Within rVV10, TiReS₃Se (R3m) is found to have a volume of the conventional unit cell (hexagonal axes, Z = 3) of 346.3 Å³ and a volume per atom of 19.24 Å³.
Within r2SCAN, TiNb (Pm3̄m) is found to have a conventional cell volume (2 atoms) of 35.42 Å³.
LaRhNiSi₂ (P4/nmm) was studied in MACE-MPA-0 (machine-learned potential), where its cell volume V (10 atoms) equals 169.0 Å³.
ZrNiPtZn (F4̄3m) was studied in r2SCAN, where its unit cell volume equals 245.3 Å³ and its number of atoms in the cell equals 16.
Within LDA, Pt2CuAl (Cmmm) is found to have a unit cell volume of 107.4 Å³ and a number of formula units Z of 2.
SrZn₃O₄ (Pm3̄m) was studied in PBEsol, where its volume of the conventional unit cell equals 93.99 Å³, its number of formula units Z equals 1 and its volume per atom equals 11.75 Å³.
Within r2SCAN, HfV₁₄W (Cmmm) is found to have a volume of the conventional unit cell (Z = 2) of 454.4 Å³ and a volume per atom of 14.20 Å³.
Within PBE, FePtPdNi (Pmm2) is found to have a volume of the unit cell (Z = 3) of 163.9 Å³.
Cu₂ZnI₄ (P4̄2m) was studied in PET-OMat-S (machine-learned potential), where its volume of the conventional unit cell (7 atoms) equals 223.6 Å³.
V6TcRu (I4/mmm) was studied in r2SCAN, where its volume of the conventional unit cell (Z = 2) equals 211.8 Å³ and its volume per atom equals 13.24 Å³.
Within r2SCAN+rVV10, LiTl₂LuBr₆ (P2₁/c) is found to have a unit cell volume of 596.8 Å³ and a number of formula units Z of 2.
Within r2SCAN, Nb6Mo5Ru (Immm) is found to have a volume of the conventional unit cell (24 atoms) of 396.5 Å³ and a volume per atom of 16.52 Å³.